DFT results

TaSiC2 (P3m1) by GGA-PBEsol → cell volume V (Z = 2) 97.36 Å³, volume per atom 12.17 Å³
rock-salt LaSe by r²SCAN → volume of the unit cell (8 atoms) 227.7 Å³
B2 NiMn (Pm-3m) by HSE → unit cell volume 25.93 Å³, number of atoms in the cell 2
tetragonal Ca2PdAg (P4/mmm) by r²SCAN → unit cell volume 93.12 Å³, number of atoms in the cell 4
NiAgIn4 (P4/mmm) by r²SCAN-L → unit cell volume (Z = 1) 132.9 Å³
cubic ScMnNi4 (F-43m) by SevenNet-0 (machine-learned potential) → unit cell volume (Z = 4) 311.3 Å³
Co2OsGe4 (I41/a) by r²SCAN → unit cell volume (28 atoms) 400.7 Å³
rhombohedral MoSi7C8 (R3m) by PET-OMAD-S (machine-learned potential) → volume of the conventional unit cell (hexagonal axes) 509.9 Å³, number of formula units Z 3